defect chalcopyrite zinc aluminum telluride; r²SCAN+rVV10 shifted to the HSE06 gap; calculated onset above band gap 0.18 eV; onset of direct absorption at 10 per μm 3.36 eV; direct absorption at 589 nm 0.00 per μm; efficiency of an ideal solar cell 0.5 μm thick by direct absorption 9.0 %
NiPbSr3O6 in No. 167; r²SCAN+U shifted to the HSE06 gap; calculated onset above band gap 0.69 eV; onset of direct absorption at 10 per μm 3.66 eV; direct absorption at 589 nm 0.00 per μm; efficiency of an ideal solar cell 0.5 μm thick by direct absorption 6.8 %
InMnYS3 in No. 62; r²SCAN+rVV10 shifted to the HSE06 gap; calculated onset above band gap 0.44 eV; onset of direct absorption at 10 per μm 2.75 eV; direct absorption at 589 nm 0.00 per μm; efficiency of an ideal solar cell 0.5 μm thick by direct absorption 9.3 %
TcTlLiBr6 in No. 163; r²SCAN+rVV10 shifted to the HSE06 gap; calculated onset above band gap 0.21 eV; onset of direct absorption at 10 per μm 2.35 eV; direct absorption at 589 nm 0.13 per μm; efficiency of an ideal solar cell 0.5 μm thick by direct absorption 17.1 %